Calculated properties

Formula  Symmetry  Method  Result
LaAs (lanthanum monoarsenide)  F-43m, No. 216  PBE+D3(BJ)  volume of the unit cell (Z = 4) 305.5 Å³
YHg  Pm-3m  LAK  volume of the unit cell 53.63 Å³; number of atoms in the cell 2
PdLi2S2  Immm, No. 71  r2SCAN  volume of the unit cell (10 atoms) 183.1 Å³
TiSiC2  Pmm2, No. 25  r2SCAN+rVV10  volume of the unit cell 44.95 Å³; number of formula units Z 1; volume per atom 11.24 Å³